First-principles data

Q: What does r2SCAN meta-GGA give for Zr2ZnSb (P21/m)?
A: The electrons per atom (filled shells, Zr 4d) is 3.4, the band centre from the Fermi level (filled shells, Zr 4d) is -1.75 eV, the electrons per atom (filled shells, Zn 3d) is 9.9, the band centre from the Fermi level (filled shells, Zn 3d) is -7.46 eV, the electrons per atom (filled shells, Sb 5s) is 1.5 and the band centre from the Fermi level (filled shells, Sb 5s) is -10.51 eV.

Task: estimate the r2SCAN meta-GGA result for TiNi14Sn (P4/mmm).
Answer: electrons per atom (filled shells, Sn 5p) 3.1 and band centre from the Fermi level (filled shells, Sn 5p) -4.85 eV